r2SCAN+rVV10 gives KAg5Se (Cmcm) a highest plasma frequency of any direction of 4.65 eV and a difference between the highest and the lowest plasma frequency of 3.76 eV.
r2SCAN+rVV10 gives YRh3Ga2 (P6/mmm, hexagonal) a highest plasma frequency of any direction of 7.69 eV and a difference between the highest and the lowest plasma frequency of 4.88 eV.